{"compound": "PdIrGe", "space_group": "P4/nmm", "method": "SevenNet-0 (machine-learned potential)", "lowest optical phonon frequency at Γ (imaginary shown as negative) [cm⁻¹]": 49.99}
{"compound": "Cd3Mg2S4Se", "space_group": "Imm2", "system": "ε_biax = +0.75% in the (001) plane", "method": "PBEsol", "lowest optical phonon frequency at Γ (imaginary shown as negative) [cm⁻¹]": 39.41, "relative permittivity ε_r (electronic contribution, averaged over directions)": 5.492, "long-wavelength index of refraction (isotropic average)": 2.343}
{"compound": "In3Lu2La", "space_group": "P4/mmm", "method": "HSE06", "lowest optical phonon frequency at Γ (imaginary shown as negative) [cm⁻¹]": 59.34}
{"compound": "AuCuK2Br6", "space_group": "I4/mmm", "method": "PET-MAD-S 1.6 (machine-learned potential)", "lowest optical phonon frequency at Γ (imaginary shown as negative) [cm⁻¹]": -38.30}